## BaGa2TiO6 (space group R3)
DFT-r2SCAN results
total spin moment per formula unit: 0.00 μB

## TaMoS4 (space group Pmma)
rev-vdW-DF2 results
total magnetic moment per formula unit: 0.00 μB

## C22H32N2NiO10 (space group P1)
r2SCAN+rVV10 results
total magnetic moment: 2.00 μB per formula unit

## Ba3FeTa2O9 (space group P-3m1)
PBEsol+SOC results
remark: other calculations of this phase find no net moment
total spin moment: 4.00 μB per formula unit

## TaMo2N3 (space group P-6m2)
DFT-PBE results
total magnetic moment: 0.00 μB/formula unit

## silver cobaltite (AgCoO2) (space group P63/mmc)
r2SCAN+U results
net magnetic moment: 0.00 μB/formula unit

## CuAu I
DFT-r2SCAN results
net moment per formula unit: 0.00 μB

## MnZn2N3 (space group Cmc21)
HISS results
remark: not the ground state
total spin moment: 2.00 μB per formula unit

## Ce3Ga3Ge2O10S3 (space group P-62c)
vdW-DF2 results
net moment per formula unit: 3.00 μB

## Mn4FePtPd4 (space group P4mm)
DFT-HSE06 results
remark: not the ground state
total spin moment: 22.27 μB/formula unit

## Mn3Co (space group P-4m2)
BEEF-vdW results
magnetic moment per formula unit: 0.00 μB

## Hf6Pt7Al16 (space group Fm-3m)
DFT-r2SCAN results
total spin moment: 0.00 μB per formula unit

## Zr2Ir3Si4 (space group Cmce)
DFT-r2SCAN results
total magnetization: 0.00 μB per formula unit

## sodium metabismuthate (NaBiO3) (space group Pnma)
r2SCAN+rVV10 results
M_tot per f.u.: 0.00 μ_B

## RbZn4Sb3 (space group P4/mmm)
r2SCAN+rVV10 results
total spin moment: 0.00 μB/formula unit

## CuInMo2O8 (space group R-3)
DFT-r2SCAN results
total spin moment: 0.00 μB per formula unit

## CaFeAs2 (space group P-1)
DFT-r2SCAN results
total spin moment per formula unit: 0.00 μB

## SrVO3 (space group I4/mcm)
r2SCAN+U results
magnetic moment: 0.00 μB per formula unit

## Zn3Ga4N6 (space group Pnnm)
DFT-r2SCAN results
magnetic moment per formula unit: 0.00 μB

## K2Nb3SbO11 (space group C2)
DFT-r2SCAN results
total magnetic moment: 0.00 μB per formula unit

## potassium hexahydridoplatinate(IV) (K2PtH6) (space group Fm-3m)
DFT-r2SCAN results
net magnetic moment: 0.00 μB/formula unit

## Ba4Sn2RuO10 (space group I4/mmm)
DFT-r2SCAN results
remark: the magnetic order is undecided
magnetic moment per formula unit: 2.09 μB

## Cu2MnHfS4 (space group Fmm2)
PBEsol+U results
magnetic moment: 0.00 μB per formula unit

## Na5Zr2S3 (space group P-6m2)
DFT-r2SCAN results
total magnetic moment per formula unit: 0.53 μB